Computed values

At the r²SCAN+U level, CoNiF<sub>4</sub> (space group Cmmm) (at 300 kelvin) shows a frequency at 50% cumulative lattice thermal conductivity of 99 cm⁻¹ and a frequency at 90% cumulative lattice thermal conductivity of 217 cm⁻¹.

At the r²SCAN+rVV10 shifted to the HSE06 gap level, C<sub>15</sub>H<sub>13</sub>Cl<sub>3</sub>N<sub>3</sub>NdO (space group P-1) shows a refractive index at 589 nm in a direction 13° from the b axis of 1.65, a refractive index at 589 nm at 34° to the c axis of 2.03 and a principal refractive index at 589 nm (22° from a) of 2.14.

At the r²SCAN+rVV10 with HSE06 band edges level, ZrSSe on MoSeS (remark: this method failed a lab check: barrier for holes) shows a valence band offset of the bottom layer with respect to the top layer of 0.029 eV.

According to r²SCAN+rVV10, Y<sub>3</sub>TmTl<sub>4</sub>S<sub>8</sub> (space group R-3m) has a nearest-neighbour Tm–S distance of 2.71 Å, a nearest-neighbour Y–S distance of 2.74 Å and a nearest-neighbour Tl–S distance of 3.20 Å.

Measurements on UGeSe (I4/mmm) find an ordered moment of 0.3 μB (UGeTe type, for U). According to HISS, UGeSe (space group I4/mmm) has a largest on-site spin moment of 2.313 μ_B.

According to r²SCAN, Hf2AlN MAX phase (space group P63/mmc) has a rate of change of the top mode's frequency with pressure of 4.2 cm-1/GPa, a mode Grüneisen parameter of the highest-frequency phonon of 1.30, a lowest mode Grüneisen constant from 50 cm-1 upwards of 1.18 and an elastic bulk modulus of 166 GPa.

According to r²SCAN, the Mössbauer signal from 121Sb nuclei in Nb<sub>4</sub>SiSb<sub>2</sub> (space group I4/mcm) has a Sb isomer shift relative to InSb of 1.51 mm/s, a quadrupolar coupling constant at the Sb nucleus of -2.88 mm/s, a principal component of the electric field gradient at the antimony site of 6.57 ×10²¹ V/m² and a η<sub>Q</sub>(Sb) of 0.29.

At the r²SCAN+U level, TaNiO<sub>4</sub> (space group I4<sub>1</sub>md) shows an average on-site IFC (Ni) of 316 N/m, an average on-site IFC (Ta) of 370 N/m and an average on-site IFC (O) of 217 N/m.

According to r²SCAN+rVV10, C<sub>26</sub>H<sub>22</sub>N<sub>6</sub>S<sub>8</sub> (space group P-1) has an absorptive part of the interband relative permittivity at 0.5 eV of 0.42, an absorptive part of the interband relative permittivity at 0.75 eV of 0.33, an absorptive part of the interband relative permittivity at 1 eV of 0.00, an absorptive part of the interband relative permittivity at 1.25 eV of 0.30, an absorptive part of the interband relative permittivity at 1.5 eV of 5.9 and an absorptive part of the interband relative permittivity at 2 eV of 2.8.

According to PET-MAD-S 1.6 (machine-learned potential), GaVO4 (space group I41/a) has a C<sub>44</sub> of 25.75 GPa, a Poisson's ratio (Voigt–Reuss–Hill average) of 0.245, a longitudinal acoustic velocity (polycrystalline average) of 4.673 km s⁻¹, a transverse sound velocity v<sub>t</sub> of the polycrystalline aggregate of 2.716 km s⁻¹ and an elastic-constant Debye temperature T<sub>D</sub> of 388.3 K.

At the vdW-DF3-opt2 level, Pb<sub>2</sub>TeBr<sub>2</sub> (space group R-3m) (cell parameters taken from Pb<sub>2</sub>TeI<sub>2</sub>) shows a lowest ω<sub>opt</sub>(Γ) (< 0 if imaginary) of 37.08 cm⁻¹.

According to r²SCAN+rVV10, La4BiSb2As (space group P2/m) has a principal component of the electric field gradient at the bismuth site of -1.36 ×10²¹ V/m², a η<sub>Q</sub>(Bi) of 0.63, a Bi quadrupolar coupling constant C<sub>Q</sub> (absolute value) of 13.9 MHz, a frequency of the uppermost Bi NQR line of 2.23 MHz, a principal component of the electric field gradient at the arsenic site of -0.46 ×10²¹ V/m² and a η<sub>Q</sub>(As) of 0.21.

According to r²SCAN+rVV10, Al<sub>2</sub>GaBiS<sub>6</sub> (space group C2/c) has a stiffness matrix element C<sub>46</sub> of -0.9 GPa.

According to r²SCAN, CuPd<sub>8</sub>Sr<sub>3</sub> (space group R3m) has an absorptive part of the interband relative permittivity at 3 eV of 9.8 and an absorptive part of the interband relative permittivity at 5 eV of 5.5.

According to r²SCAN, Ga<sub>3</sub>InAg<sub>2</sub> (space group R-3m) has a real part of the dielectric constant at a wavelength of 633 nm of -34 and an ε<sub>2</sub> at 633 nm of 23.

At the r²SCAN+U level, SnW<sub>3</sub>P<sub>6</sub>O<sub>24</sub> (space group P1) shows a band gap pressure coefficient of 16.5 meV/GPa, a calculated band-gap deformation potential dE_g/d ln V of -0.92 eV, a calculated hydrostatic deformation potential of the lowest direct gap (dE/d ln V) of -0.82 eV, a log-log slope of magnetic moment versus volume of 0.03 and an incompressibility K of 55.6 GPa.

At the r²SCAN level, SnZr<sub>4</sub>SbN<sub>2</sub> (space group P-6m2) shows a ρ × λ (worst axis) of 30.6 ×10⁻¹⁶ Ω m².

According to r²SCAN, PtY<sub>2</sub>BaO<sub>5</sub> (space group P4/mbm) has a barium phonon band centre of 99 cm⁻¹, an yttrium phonon band centre of 184 cm⁻¹, a platinum phonon band centre of 159 cm⁻¹ and an oxygen phonon band centre of 388 cm⁻¹.

At the r²SCAN level, ThGeO<sub>4</sub> (space group I4<sub>1</sub>/a) (at 300 kelvin) shows a force from third-order IFCs as % of that from second-order IFCs at classical thermal displacements of 14, a percentage share of four-phonon interactions in the scattering of heat-conducting phonons of 3 and a percentage of lattice thermal conductivity from wave-like tunnelling of 3.

At the r²SCAN+U level, PdNiF<sub>6</sub> (space group R-3) (at 300 kelvin) shows a force from third-order IFCs as % of that from second-order IFCs at classical thermal displacements of 17, a percentage share of four-phonon interactions in the scattering of heat-conducting phonons of 7 and a percentage of lattice thermal conductivity from wave-like tunnelling of 2.

According to r²SCAN with HSE06 band edges, Ni<sub>3</sub>Ge on top of Si (100) has an n-type SBH of 0.469 eV and a p-type SBH of 0.650 eV.

According to r²SCAN, Pt<sub>2</sub>Y<sub>3</sub>Ge<sub>4</sub> (space group C2/m) has a rigidity modulus of 51.6 GPa, a Young's modulus E of 133 GPa, a Poisson ratio of 0.29, a calculated density of 8.43 g/cm³, an incompressibility K of 97.4 GPa and a universal anisotropy index A^U of 0.41.

At the r²SCAN+U level, BaNiSe<sub>2</sub>O<sub>6</sub> (space group Pnma) shows an electron effective mass along b of 1.7 mₑ and a conduction-band effective mass along a of 15 mₑ.

At the r²SCAN+U+rVV10 level, Cr<sub>2</sub>MnRb<sub>3</sub>Cl<sub>9</sub> (space group P-3m1) shows a J<sub>s</sub> of 0.41 T and a spin polarization ratio at the Fermi level of 100 %.

At the r²SCAN+U level, post-perovskite Fe<sub>2</sub>O<sub>3</sub> shows a net magnetic moment per magnetic atom with unconstrained spin directions of 0.00 μ_B.

According to PBEsol, Mg2ZnS2Se (space group Cmc21) has a total (electronic + ionic) dielectric constant of 7.7.

According to r²SCAN+rVV10 shifted to the HSE06 gap, VIn<sub>2</sub>Te<sub>4</sub> (space group P-3m1) has a n<sub>o</sub>(589 nm) of 3.20 and a refractive index n<sub>c</sub> at 589 nm of 3.40.

According to r²SCAN, Ca2Pt3ZnGa4 (space group P-4m2) has a L* of 86, a CIELAB a* of -1, a colour coordinate b* of 9 and a C* of 9.

According to r²SCAN, Al<sub>3</sub>FeY<sub>2</sub> (space group R-3m) has a principal component of the electric field gradient at the yttrium site of 4.53 ×10²¹ V/m², a η<sub>Q</sub>(Y) of 0.00, a principal component of the electric field gradient at the iron site of -0.37 ×10²¹ V/m², a η<sub>Q</sub>(Fe) of 0.00, a principal component of the electric field gradient at the aluminum site of -1.58 ×10²¹ V/m² and a η<sub>Q</sub>(Al) of 0.72.

According to r²SCAN, a neutral Cs interstitial in CsF<sub>2</sub> (space group I4/mmm) (cell size N<sub>atoms</sub> = 30) has a net spin magnetization integrated over the cell of 1 μ_B and a largest on-site spin moment of 0.473 μ_B.

At the r²SCAN level, RhMn<sub>2</sub>S<sub>4</sub> (space group Imma) shows an average partial charge on manganese by Bader partitioning of 1.28 e, an average partial charge on rhodium by Bader partitioning of 0.65 e and an average partial charge on sulfur by Bader partitioning of -0.80 e.

According to r²SCAN, ZnGa2SiAs4 (space group I-42m) has a max. EO coefficient r<sub>ij</sub> of 2.83 pm/V, a maximum n³r of 108 pm/V and a largest electro-optic n³r normalised to the permittivity along the field of 8.17 pm/V.